Task: estimate the r2SCAN+rVV10 result for Au(111) on WS2(0001) (remark: this method failed a lab check: work of separation).
Answer: work of separation 0.571 J/m²

Q: What does DD-r2SCANH+SOC give for Cs2 H1 K1 O8 S2 (C2/m, #12)?
A: The calculated band gap is 10.0 eV.

Q: What does r2SCAN meta-GGA give for N2 Se1 Th2 (P-3m1, #164) (+2% uniaxial strain along [1-100], other dimensions held)?
A: The energy relative to the unstrained cell is 5.134 meV/atom and the uniaxial stress, positive in tension is 3.957 GPa.

Q: What does r2SCAN meta-GGA give for Al17 N3 O21 (P1, #1)?
A: The largest Pockels coefficient is 0.12 pm/V, the largest n3r is 0.67 pm/V and the largest n3r over the permittivity along the field is 0.07 pm/V.

Q: What does r2SCAN meta-GGA give for KZnB3O6 (P-1)?
A: The static dielectric constant is 5.

Q: What does PET-OMat-S (machine-learned potential) give for Ta4CoSi (I422)?
A: The lowest optical phonon at the zone centre (negative if imaginary) is 72.55 cm⁻¹.

Q: What does r2SCAN meta-GGA give for Ca13 F43 In6 (R3, #146)?
A: The mean Bader charge (Ca) is 1.71 e, the mean Bader charge (In) is 2.15 e and the mean Bader charge (F) is -0.82 e.

Q: What does r2SCAN meta-GGA give for As1 P1 Pd2 Sr1 (I4mm, #107) (remark: metallic, and in good metals electrons carry most of the heat)?
A: The bulk over shear modulus is 2.16, the longitudinal sound speed is 4.73 km/s, the transverse sound speed is 2.53 km/s, the mean sound speed is 2.82 km/s, the Debye temperature is 316 K and the minimum lattice thermal conductivity is 0.77 W/(m K).

Q: What does r2SCAN meta-GGA give for Cs2 Hg3 I8 (Cm, #8)?
A: The formation energy is -0.8 eV per atom.

Q: What does r2SCAN+rVV10 give for P2 Se4 Zr5 (R-3m, #166)?
A: The volume is 21 Å³ per atom.

Q: What does r2SCAN with HSE06 band edges give for a missing silicon atom (VSi) in chalcopyrite zinc silicon arsenide (remark: further charges may be stable)?
A: The transition level above valence band (-2/-3) is 1.19 eV, the transition level below conduction band (-2/-3) is 0.58 eV, the transition level above valence band (-3/-4) is 1.59 eV and the transition level below conduction band (-3/-4) is 0.17 eV.

Task: estimate the r2SCAN+rVV10 with HSE06 band edges result for AlTaO4(010) covered by tetragonal GeO2(100), fit 2.
Answer: valence offset (film less substrate) -1.48 eV and conduction offset (film less substrate) -2.71 eV

Task: estimate the DFT-LDA result for Co2 Fe1 N1 Pd1 (P4/mmm, #123).
Answer: density of states within about 0.2 eV of the Fermi level 1.065 states/eV per atom, spin polarisation near the Fermi level -54.70 % and largest spin moment on one atom 2.544 μB

Q: What does HSE06+SOC give for conduction-band electrons in Mg1 O3 Zn2 (Cc, #9)?
A: The highest power factor over relaxation time (300 K) is 2.3 ×10¹⁰ W/(m K² s), the highest power factor over relaxation time (600 K) is 6.2 ×10¹⁰ W/(m K² s) and the highest power factor over relaxation time (900 K) is 11 ×10¹⁰ W/(m K² s).

Q: What does r2SCAN meta-GGA give for Ir2 Ni3 Rh2 (C2/m, #12)?
A: The mean spins with what they induce (Rh) is 0.32 μB.

Q: What does r2SCAN+rVV10 give for Sn(101) on Y2BiO2(101)?
A: The work of separation is 0.850 J/m², the shortest distance across is 2.20 Å and the contact potential is 1.99 eV.

Q: What does r2SCAN meta-GGA give for CmWN3 (Ama2, #40)?
A: The volume is 16 Å³ per atom.

Task: estimate the r2SCAN meta-GGA result for TlSr2NbO6 (P21/c).
Answer: volume 14 Å³ per atom

Task: estimate the r2SCAN+rVV10 result for Ga2 P1 Sb1 (I-42d, #122).
Answer: density 5.08 g/cm³, energy above competing phases 34 meV/atom and cohesive energy 3.43 eV/atom

Task: estimate the HSE06+D3 result for γ-CuBr (F-43m).
Answer: calculated least direct gap 2.22 eV, calculated band gap with spin-orbit coupling 2.16 eV, density 5.36 g/cm³ and energy above competing phases -85 meV/atom
Experimentally, it has a band gap of 2.94 eV (298 K), a band gap of 3.08 eV (direct) and a density of 5.1 g/cm³.

Task: estimate the r2SCAN meta-GGA result for Al2 Ir1 La1 (R-3m, #166).
Answer: wavelength (dip in reflectance) 520 nm and reflectance (dip in reflectance) 44 %

Task: estimate the r2SCAN meta-GGA result for Cd1 Se1 Te4 Zn4 (R3m, #160) (+2.4% biaxial strain in the (10-10) plane).
Answer: calculated smallest direct gap 0.608 eV

Task: estimate the HSE06 hybrid DFT result for RbNi3(CO3)4 (R32).
Answer: calculated gap of one spin 5.15 eV

Q: What does r2SCAN shifted to the HSE06 gap give for SrEuCl2F2 (P4mm)?
A: The refractive index at 589 nm (across c) is 1.74 and the refractive index at 589 nm (along c) is 1.71.